Q: What does r2SCAN meta-GGA give for InAlN$_{2}$ in Pna2$_{1}$?
A: The hole polaron coupling constant α is 1.4 and the dimensionless Fröhlich coupling strength for conduction electrons is 0.51.

Task: estimate the r2SCAN meta-GGA result for B4C in Cm.
Answer: hole polaron coupling constant α 0.19 and dimensionless Fröhlich coupling strength for conduction electrons 0.24